Computed values

(001)-oriented SrCo2(AsO4)2 surface (space group P-1, No. 2), terminated by Sr over 2 O, from the bulk band edges by r2SCAN+U => surface ionization energy 4.94 eV
Li2AgAsS4 (space group I-42m), (100) surface, 8.3 Å film by r2SCAN+rVV10 => surface electron affinity 4.77 eV
Na2BiInBr6 (space group R3, No. 146) by r2SCAN+rVV10 => quadrupole coupling size (In) 26.3 MHz, highest NQR line (In) 4.39 MHz
CH4N2O (space group Pnma, No. 62), at a pressure of 4 GPa by HSE06+BSE => binding energy of the lowest direct exciton 1.763 eV, energy of the lowest bright exciton 5.764 eV, refractive index at 589 nm with excitons 1.768